[r2SCAN+rVV10] La4GeAs2 (space group I-42d): electric field gradient Vzz at La = -6.74 ×10²¹ V/m², η of the EFG at La = 0.36, size of the La NMR quadrupolar coupling CQ = 33.6 MHz, position of the highest-frequency peak in the lanthanum NQR spectrum = 7.10 MHz, electric field gradient Vzz at Ge = 2.57 ×10²¹ V/m², η of the EFG at Ge = 0.00
[r2SCAN+rVV10] Ca₂ScZrSb₄ (space group P2/m): electric field gradient Vzz at Sc = -0.65 ×10²¹ V/m², η of the EFG at Sc = 0.65, size of the Sc NMR quadrupolar coupling CQ = 3.48 MHz, position of the highest-frequency peak in the scandium NQR spectrum = 0.712 MHz, electric field gradient Vzz at Zr = 1.51 ×10²¹ V/m², η of the EFG at Zr = 0.95
[r²SCAN] La8PdGa2 (space group C2/m): electric field gradient Vzz at Pd = 4.38 ×10²¹ V/m², η of the EFG at Pd = 0.65, size of the Pd NMR quadrupolar coupling CQ = 69.9 MHz, position of the highest-frequency peak in the palladium NQR spectrum = 19.6 MHz, electric field gradient Vzz at Ga = -2.53 ×10²¹ V/m², η of the EFG at Ga = 0.88
[r²SCAN] La₃Sc₄Ga₄ (space group Immm): electric field gradient Vzz at Sc = -1.96 ×10²¹ V/m², η of the EFG at Sc = 0.01, size of the Sc NMR quadrupolar coupling CQ = 10.4 MHz, position of the highest-frequency peak in the scandium NQR spectrum = 2.23 MHz
[r²SCAN] Rb3Tl3ZnF8 (space group R-3m): electric field gradient Vzz at Rb = 7.70 ×10²¹ V/m², η of the EFG at Rb = 0.61, size of the Rb NMR quadrupolar coupling CQ = 24.9 MHz, position of the highest-frequency peak in the rubidium NQR spectrum = 13.2 MHz, electric field gradient Vzz at Tl = 11.9 ×10²¹ V/m², η of the EFG at Tl = 0.49
[r²SCAN] CaPtAgGa₂ (space group P4/nmm): electric field gradient Vzz at Ca = 1.99 ×10²¹ V/m², η of the EFG at Ca = 0.00, size of the Ca NMR quadrupolar coupling CQ = 1.96 MHz, position of the highest-frequency peak in the calcium NQR spectrum = 0.420 MHz, electric field gradient Vzz at Ag = 1.27 ×10²¹ V/m², η of the EFG at Ag = 0.00
[r2SCAN+rVV10] ZrSnTe₄ (space group Cmc2₁): electric field gradient Vzz at Zr = -3.35 ×10²¹ V/m², η of the EFG at Zr = 0.05, size of the Zr NMR quadrupolar coupling CQ = 14.3 MHz, position of the highest-frequency peak in the zirconium NQR spectrum = 4.28 MHz, electric field gradient Vzz at Sn = -19.6 ×10²¹ V/m², η of the EFG at Sn = 0.32
[r²SCAN] Ta2NiPt (space group P4mm): electric field gradient Vzz at Ni = -3.11 ×10²¹ V/m², η of the EFG at Ni = 0.00, size of the Ni NMR quadrupolar coupling CQ = 12.2 MHz, position of the highest-frequency peak in the nickel NQR spectrum = 6.09 MHz
[r2SCAN+U] Ti₃NbO₈ (space group Cmc2₁): electric field gradient Vzz at Nb = 2.37 ×10²¹ V/m², η of the EFG at Nb = 0.77, size of the Nb NMR quadrupolar coupling CQ = 18.3 MHz, position of the highest-frequency peak in the niobium NQR spectrum = 2.90 MHz
[r2SCAN+rVV10] C₁₆H₂₂O₁₀Pb₂ (space group P-1): electric field gradient Vzz at Pb = -26.3 ×10²¹ V/m², η of the EFG at Pb = 0.51
[r²SCAN] ordered YGa₁.₅Al₁.₅ (space group R-3m): electric field gradient Vzz at Ga = 6.69 ×10²¹ V/m², η of the EFG at Ga = 0.28, size of the Ga NMR quadrupolar coupling CQ = 27.7 MHz, position of the highest-frequency peak in the gallium NQR spectrum = 14.0 MHz, electric field gradient Vzz at Al = 0.94 ×10²¹ V/m², η of the EFG at Al = 0.51
[r²SCAN] Sc2Mg3Cu4 (space group P-3m1): electric field gradient Vzz at Sc = 0.37 ×10²¹ V/m², η of the EFG at Sc = 0.00, size of the Sc NMR quadrupolar coupling CQ = 1.97 MHz, position of the highest-frequency peak in the scandium NQR spectrum = 0.423 MHz